Computed values

formula, space group, case, functional, result
LaAu₃(CN)₆·3H₂O, P6₃/mcm, -, r2SCAN+rVV10, highest lattice vibrational frequency 3660 cm^-1; average phonon frequency 747 cm^-1; θD (from mean phonon frequency) 1434 K; largest phonon band gap 1347 cm^-1; ZPE 139.0 meV per atom; specific heat at constant volume at 298 K 0.445 J/g·K
TiAuIn, P6₃/mmc, -, r2SCAN, "CIELAB lightness 76; CIELAB a* (+ red, − green) 0.00; CIELAB b* (+ yellow, − blue) 4; CIELAB chroma C* 4"
Au₈In₂Ge(001) surface, Immm, t_film = 17.7 Å, PBEsol, E_vac − EF 4.7 eV
LaScNiP₂, P6₃mc, -, r2SCAN, real part of the dielectric constant at a wavelength of 633 nm 7.6; imaginary part of the dielectric function at 633 nm 15
La6BiO12, R-3, -, r2SCAN, NN Bi–O separation 2.13 angstrom; NN La–O separation 2.36 angstrom
Te₂I₂Br₂, P1, -, r2SCAN+rVV10 shifted to the HSE06 gap, energy at which direct absorption first reaches 10 per micrometre 2.05 eV; photovoltaic efficiency limit of a 0.5 μm film from direct optical transitions 22.6 %
VPdNi, P-6m2, -, PET-OMat-S (machine-learned potential), lowest optical-branch frequency at the BZ center (negative for an imaginary mode) -59.70 cm^-1
trigonal La₂O₃(0001) covered by SrMoO₄(112), -, -, r2SCAN+rVV10, work of separation 1.10 J/m^2; shortest interatomic distance across the interface 2.25 angstrom; interfacial dipole 0.452 eV